First-principles data

- a-Fe0.66Zr0.18B0.16: DFT-r2SCAN (remark: a learned potential made the glass; this method failed its lab check) phononic thermal conductivity kph at 300 K 0.74 W/(m K)